Q: What does RPA@r2SCAN give for Ti₂CO [P4/mmm]?
A: The energy of formation is -1.80 eV per atom.

Task: estimate the r2SCAN+rVV10 result for hexagonal Pd2Ge [P-62m] (remark: doubtful: it includes the strain energy of another functional's geometry).
Answer: energy of formation -0.54 eV per atom

Task: estimate the r2SCAN+rVV10 result for ordered Rb₀.₅Li₁.₅NpS₃ [C2/m].
Answer: energy of formation -1.62 eV per atom

Q: What does r2SCAN+rVV10 give for Sr₂Ni [C2/m]?
A: The energy of formation is 0.10 eV per atom.

Task: estimate the r2SCAN+rVV10 result for EuHI [P4/nmm].
Answer: energy of formation -1.35 eV per atom

Q: What does r2SCAN+rVV10 give for LaBr3 [Cmcm]?
A: The energy of formation is -2.29 eV per atom.
In the lab, LaBr3 (P63/m) shows a formation enthalpy of -907.2 kJ/mol, or -2.351 eV/atom.

Task: estimate the r2SCAN meta-GGA result for YPt3Zn2 [P6/mmm].
Answer: energy of formation -0.86 eV per atom

Q: What does r2SCAN+rVV10 give for ordered Cs₀.₅Li₀.₅TlCl₄ [R32]?
A: The energy of formation is -1.35 eV per atom.

Task: estimate the r2SCAN+U+rVV10 result for TiW₂O₇ [P2₁].
Answer: energy of formation -2.46 eV per atom

Task: estimate the r2SCAN meta-GGA result for ScPd₄Au₄ [I4/mmm].
Answer: energy of formation -0.46 eV per atom

Q: What does r2SCAN+rVV10 give for HgPdS₂ [C2/c]?
A: The energy of formation is -0.29 eV per atom.

Task: estimate the r2SCAN meta-GGA result for YMnSi [P4/nmm].
Answer: energy of formation -0.67 eV per atom

Task: estimate the PET-OMAD-S (machine-learned potential) result for In2BiSbS4 [P2/m].
Answer: energy of formation -0.34 eV per atom

Q: What does r2SCAN meta-GGA give for Li₂Ga₂W₃TeO₁₆ [P2]?
A: The energy of formation is -2.09 eV per atom.

Task: estimate the GGA-PBEsol result for NbCd3 [Pm-3m].
Answer: energy of formation 0.11 eV per atom

Q: What does HSE06 hybrid DFT give for WN [P63mc]?
A: The energy of formation is -0.16 eV per atom.
Experiment gives WN (phase not stated) a formation enthalpy of -24 kJ/mol.